First-principles data

Within r2SCAN+rVV10, Mo3S5Se [R3] is found to have a lowest optical-branch frequency at the BZ center (negative for an imaginary mode) of 76.55 1/cm.
Within DFT (r2SCAN), wolframite-type InVO4 [P2/c] (+1.5% biaxial strain in the (100) plane, other dimensions held) is found to have a lowest optical-branch frequency at the BZ center (negative for an imaginary mode) of 71.58 1/cm, an ε∞ (isotropic average) of 6.180 and a mean long-wavelength refractive index of 2.486.
Ti2BTe [R-3m] (with the lattice vectors of Hf2BTe) was studied in DFT (r2SCAN), where its lowest optical-branch frequency at the BZ center (negative for an imaginary mode) equals 87.83 1/cm.
Within r2SCAN+D3(BJ)-ATM, Ba2CdAl2O6 [C2/m] is found to have a lowest optical-branch frequency at the BZ center (negative for an imaginary mode) of 18.87 1/cm, an ε∞ (isotropic average) of 3.660 and a mean long-wavelength refractive index of 1.913.
HfTi2S6 [P-31m] was studied in HSE06+D3(BJ), where its lowest optical-branch frequency at the BZ center (negative for an imaginary mode) equals 74.94 1/cm.
As measured, unstrained Sb2O5 (phase not stated) has a refractive index of 2 (mean index). Within DFT (PBEsol), Sb2O5 [Fdd2] (+1% biaxial strain in the (001) plane) is found to have a lowest optical-branch frequency at the BZ center (negative for an imaginary mode) of 90.89 1/cm, an ε∞ (isotropic average) of 4.648 and a mean long-wavelength refractive index of 2.156.
Within hybrid DFT (HSE06), Ta4Cr3 [P6/mmm] is found to have a lowest optical-branch frequency at the BZ center (negative for an imaginary mode) of 107.2 1/cm.
Within DFT (PBEsol), La3AuS6 [P-1] is found to have a lowest optical-branch frequency at the BZ center (negative for an imaginary mode) of 35.89 1/cm.